DFT results

formula	symmetry	functional	result
NbCoPt2	Pmmn	r²SCAN	C44 74.2 GPa; C55 95.7 GPa; C66 92.7 GPa
Ca2Fe3O8 (calcium iron oxide)	P-1	r²SCAN+U	C11 201 GPa; C12 99.8 GPa; C13 75.1 GPa; C22 169 GPa; C23 76.7 GPa; C33 177 GPa